According to HSE06 hybrid DFT, TaSrTeO$_{6}$ [P$\bar{3}$1c] has a calculated band gap with SOC of 0.00 eV.
At the HSE06 hybrid DFT level, Ga$_{18}$InLa$_{5}$Ca$_{6}$O$_{6}$S$_{36}$ [P1] shows a calculated band gap with SOC of 2.70 eV, a density of 3.73 g cm⁻³ and an energy relative to the most stable decomposition products of 18 meV atom⁻¹.
At the r2SCAN+rVV10 level, BiCoLa$_{3}$ [Cmmm] shows a calculated band gap with SOC of 0.00 eV.
According to HSE06 hybrid DFT, Au$_{2}$Ba$_{5}$N$_{2}$ [C2/m] has a calculated band gap with SOC of 0.00 eV.
At the HSE06 hybrid DFT level, Y$_{4}$Sb$_{3}$P [Cmmm] shows a calculated band gap with SOC of 0.00 eV.
According to r2SCAN meta-GGA, Sc4SiC2Sb [P-6m2] has a calculated band gap with SOC of 0.00 eV.
According to r2SCAN meta-GGA, Sn$_{3}$NiHf$_{5}$ [P6$_{3}$/mcm] has a calculated band gap with SOC of 0.00 eV.
At the r2SCAN meta-GGA level, Hf$_{2}$FeSrN$_{4}$ [Cmcm] shows a calculated band gap with SOC of 0.00 eV.